compound, symmetry, theory, reflectivity (450 nm) [%], reflectivity (550 nm) [%], reflectivity (633 nm) [%], reflectivity (650 nm) [%]
rhombohedral Bi2SbAs, "R3m, No. 160", r2SCAN+rVV10, 63, 59, 54, 53
tetragonal Ir2NbTa, "P4/mmm, No. 123", DFT-r2SCAN, 60, 54, 47, 46
cubic Cr4VHf, "F-43m, No. 216", DFT-r2SCAN, 64, 67, 68, 68
orthorhombic Al4CoZr, "Pmma, No. 51", DFT-r2SCAN, 50, 51, 57, 58
monoclinic W2Ca2N5, "C2/m, No. 12", DFT-r2SCAN, 24, 23, 27, 27
orthorhombic BiGe2Te4, "Cmcm, No. 63", r2SCAN+rVV10, 65, 66, 66, 66
orthorhombic Ga8Pd3Ca3, "Immm, No. 71", DFT-r2SCAN, 54, 58, 59, 59
CuTiS2, R3m, DFT-r2SCAN, 34, 34, 40, 41